First-principles data

Task: estimate the r2SCAN result for Pa3BiCs4O12 (Im-3m).
Answer: energy above hull 19 meV/atom, cohesive energy 5.68 eV/atom, density 7.94 g/cm³ and formation energy with spin-orbit coupling -2.760 eV/atom

Q: What does r²SCAN+rVV10 give for orthorhombic TiSi(110) on a trigonal GaAsO4(01-12) substrate (remark: this method failed a lab check: work of separation)?
A: The work of separation is 1.75 J/m².

Q: What does r2SCAN give for ScAg on 4H-SiC(0001)?
A: The interface energy is 0.97 J/m².

Task: estimate the r2SCAN result for NiY2Si (Amm2).
Answer: resistivity times mean free path along worst axis 60.5 ×10⁻¹⁶ Ω m²

Q: What does r²SCAN+rVV10 give for C49 ZrSi2(010) on a tetragonal Cu2ZnGeS4(001) substrate (remark: this method failed a lab check: work of separation)?
A: The work of separation is 1.77 J/m².

Q: What does PBEsol give for FeNiZn4Ag2 (P4/mmm)?
A: The net moment is 0.26 μB per atom.

Task: estimate the r2SCAN result for In3Pt2IrY3 (P-62m).
Answer: field gradient Vzz (Y) 0.72 ×10²¹ V/m², field gradient's asymmetry (Y) 0.41, field gradient Vzz (In) 2.74 ×10²¹ V/m², field gradient's asymmetry (In) 0.35, quadrupole coupling size (In) 51.2 MHz and highest NQR line (In) 8.44 MHz

Q: What does SevenNet-l3i5 (machine-learned potential) give for ZnGaAlSeTe3 (P1) (remark: without LO-TO splitting)?
A: The top optical phonon is 323 cm⁻¹.